| Crystal | Space group | Case | Theory | Change of the net moment by a vacancy [μB] |
|---|---|---|---|---|
| AlZr6N4 | P63/mmc | neutral N vacancy | r²SCAN | 0.00 |
| Mg₃CdSe₄ | No. 215 | neutral V_Cd defect | r2SCAN+rVV10 | 2 |
| TaMo₂Ga₂B₄ | No. 131 | neutral V_Ga defect | r²SCAN | 0.00 |
| Ca2GaTaO6 | P21/c | neutral O vacancy | r²SCAN | 0.00 |
| CaInN | P63mc | neutral N vacancy | r²SCAN | 0.00 |
| 1T-Li₂MnO₂ | - | neutral V_O defect | r2SCAN+U | 0.00 |
| LiSrSb | No. 62 | neutral V_Sr defect | r²SCAN | 0.00 |
| ScAlTe₃ | No. 36 | neutral V_Te defect | HSE06+D3 | 0.00 |
| Bi₂₄V₂O₄₁ | No. 16 | neutral Vac_O defect | r²SCAN | 0.00 |
| TlY₂Pa₃O₁₂ | No. 164 | neutral V_O defect | r²SCAN | 0.00 |
| CuGa₂AsTe₂ | No. 119 | neutral V_Cu defect | r2SCAN+rVV10 | 0.00 |
| BaMgSi | No. 129 | neutral V_Mg defect | r²SCAN | 0.00 |